We ran a search for surface states (r2SCAN+rVV10) on AgIn3P2Te2 in No. 115 (remark: a narrow gap among heavy atoms, without spin-orbit coupling) and found that its calculated surface electronic gap from a semilocal exchange-correlation functional is 0.33 eV.